First-principles data

Compound  Space group  Theory  Result
Ag3Cl6Li  Cmmm, no. 65  r2SCAN meta-GGA  ratio of absorption cross-section to particle volume for a small sphere suspended in water at wavelengths of 400 to 700 nm 16 μm²/μm³; ratio of absorption cross-section to particle volume for a small sphere suspended in water at wavelengths of 700 to 1350 nm 17 μm²/μm³
GaGeO3  P-31m, no. 162  HSE06 hybrid DFT  static dielectric constant ε0 9